Calculated properties

Task: estimate the DFT-PBEsol result for Sc3RuRh2Ga3 [P-62m].
Answer: unit-cell volume 144.8 Å³ and number of atoms in the cell 9

Q: What does DFT (r2SCAN) give for GeHgS2 [P-3m1]?
A: The unit-cell volume is 91.69 Å³, the number of formula units Z is 1 and the volume per atom is 22.92 Å³.

Q: What does DFT (r2SCAN) give for rhombohedral Cs4STe [R-3m]?
A: The unit-cell volume (hexagonal axes) is 945.1 Å³ and the number of formula units Z is 3.

Q: What does GFN1-xTB (tight binding) give for rhombohedral AlB5N6 [R32]?
A: The unit-cell volume (hexagonal axes) is 368.9 Å³ and the number of atoms in the cell is 36.

Task: estimate the r²SCANh result for VO2(B) [C2/m].
Answer: unit-cell volume (Z = 8) 270.2 Å³

Task: estimate the hybrid DFT (HSE06) result for hexagonal Ag2Pd3O4 [P6/mmm].
Answer: unit-cell volume (9 atoms) 182.0 Å³

Task: estimate the hybrid DFT (HSE06) result for tetragonal HfFeSi [P4/nmm].
Answer: unit-cell volume 89.67 Å³ and number of formula units Z 2

Q: What does TPSS give for orthorhombic BaSr3O8 [Pmm2]?
A: The unit-cell volume is 223.8 Å³, the number of formula units Z is 1 and the volume per atom is 18.65 Å³.

Task: estimate the PET-OMat-S (machine-learned potential) result for monoclinic Al4Ga2PAs2Sb3 [Pm].
Answer: unit-cell volume 314.7 Å³ and number of atoms in the cell 12

Task: estimate the rev-vdW-DF2 result for rhombohedral CaScTeSe [R3m].
Answer: unit-cell volume (hexagonal axes) 305.6 Å³, number of atoms in the cell 12 and volume per atom 25.47 Å³

Task: estimate the DFT (r2SCAN) result for monoclinic Ta2Hf5 [C2/m].
Answer: unit-cell volume (14 atoms) 293.7 Å³ and volume per atom 20.98 Å³

Task: estimate the PET-OMat-S (machine-learned potential) result for tetragonal FeAu9Cu2 [P4/mmm].
Answer: unit-cell volume 199.1 Å³ and number of formula units Z 1

Q: What does r²SCAN+rVV10 give for hexagonal Mn3CoSb5 [P6_3/mmc]?
A: The unit-cell volume (36 atoms) is 759.2 Å³ and the volume per atom is 21.09 Å³.

Q: What does DFT-PBEsol give for AgIn5 [P-62m]?
A: The unit-cell volume (Z = 1) is 142.7 Å³ and the volume per atom is 23.79 Å³.

Task: estimate the SG4 result for tetragonal Ti3Nb3C4N2 [P4mm].
Answer: unit-cell volume (12 atoms) 123.5 Å³

Q: What does DFT (r2SCAN) give for rhombohedral NbTiN2 [R3m]?
A: The unit-cell volume (hexagonal axes) is 151.9 Å³, the number of formula units Z is 3 and the volume per atom is 12.66 Å³.

Task: estimate the r²SCAN+rVV10 result for monoclinic Ca15Bi32SnO64 [C2/m].
Answer: unit-cell volume 3799 Å³ and number of atoms in the cell 224

Q: What does DFT (r2SCAN) give for tetragonal TaMnRu2 [P4/mmm]?
A: The unit-cell volume is 58.68 Å³, the number of formula units Z is 1 and the volume per atom is 14.67 Å³.

Task: estimate the PET-OMat-S (machine-learned potential) result for rhombohedral ScPdCu3Ni [R3m].
Answer: unit-cell volume (hexagonal axes, 18 atoms) 243.4 Å³ and volume per atom 13.52 Å³

Q: What does DFT (r2SCAN) give for tetragonal ordered Hf0.25Zr0.75N [P4/mmm]?
A: The unit-cell volume is 95.54 Å³ and the number of atoms in the cell is 8.

Task: estimate the DFT-PBE result for monoclinic Ag3Cu3Sn2 [Pm].
Answer: unit-cell volume 136.9 Å³, number of atoms in the cell 8 and volume per atom 17.11 Å³

Task: estimate the r²SCAN+rVV10 result for tetragonal Mn2ZnSb2 [P4_2/nmc].
Answer: unit-cell volume (Z = 2) 243.2 Å³

Q: What does PET-OMAD-S (machine-learned potential) give for orthorhombic Y3CuAg2Mg3 [Amm2]?
A: The unit-cell volume is 395.0 Å³, the number of atoms in the cell is 18 and the volume per atom is 21.94 Å³.

Q: What does r²SCAN+rVV10 give for NH4AlI4 [I41/a]?
A: The unit-cell volume is 1028 Å³ and the number of atoms in the cell is 40.